Calculated properties

Ti₃VRh₂Pt₂ in Fmmm, No. 69 | hybrid DFT (HSE06) (remark: not the ground state; doubtful) | volume of the unit cell 466.2 Å³ | number of atoms in the cell 32
CaAcPtGe in Amm2, No. 38 | DFT (r2SCAN) | volume of the unit cell (8 atoms) 215.2 Å³ | volume per atom 26.90 Å³